In₁₅GaTe₈Se₁₆ [Cm]
functional: HSEsol
cell volume V: 2698 Å³
number of atoms in the cell: 80
volume per atom: 33.73 Å³

AgHg₂AlO₄ [I4̄2m]
functional: hybrid DFT (HSE06)
cell volume V (16 atoms): 240.4 Å³

K₂HfRuO₆ [Fm3̄m]
functional: SevenNet-0 (machine-learned potential)
cell volume V (Z = 4): 522.7 Å³
volume per atom: 13.07 Å³

zinc cyanamide [I4̄2d]
functional: hybrid DFT (HSE06)
cell volume V: 429.9 Å³
number of atoms in the cell: 32
volume per atom: 13.43 Å³

In2NP [Pmn21]
functional: DFT (PBEsol)
cell volume V: 158.5 Å³
number of formula units Z: 2

Pt₂Pd₃Ge₂Si₃ [P3m1]
functional: PET-OMat-S (machine-learned potential)
cell volume V (10 atoms): 172.1 Å³

olivine-type lithium nickel phosphate
functional: r2SCAN+D4
cell volume V: 269.9 Å³
number of formula units Z: 4
volume per atom: 9.640 Å³

NaCd₂InSe₂S₂ [Fmm2]
functional: hybrid DFT (HSE06)
cell volume V (Z = 4): 891.8 Å³

BaLuCuS₂Se [Cmcm]
functional: PET-OMat-S (machine-learned potential)
cell volume V: 576.9 Å³
number of formula units Z: 4
volume per atom: 24.04 Å³

Rb₂LiYF₆ [Fm3̄m]
functional: hybrid DFT (HSE06)
cell volume V: 637.6 Å³
number of atoms in the cell: 40

Be3Zn2SeTe4 [R3m]
functional: SG4
cell volume V (hexagonal axes, 30 atoms): 693.9 Å³

Sr₄Ca₅MgTe₁₀ [R3̄m]
functional: DFT (r2SCAN)
cell volume V (hexagonal axes): 2032 Å³
number of atoms in the cell: 60
volume per atom: 33.86 Å³

AuAt [F-43m]
functional: DFT (r2SCAN)
cell volume V: 293.8 Å³
number of formula units Z: 4
volume per atom: 36.73 Å³

wurtzite AlAs [P63mc]
functional: DFT (PBEsol)
cell volume V (Z = 2): 91.68 Å³

YAlGeO₅ [C2/c]
functional: DFT (r2SCAN)
cell volume V: 358.1 Å³
number of formula units Z: 4
volume per atom: 11.19 Å³

MnFe₂Pt₉ [P4/mmm]
functional: PET-OMat-S (machine-learned potential)
cell volume V: 179.8 Å³
number of formula units Z: 1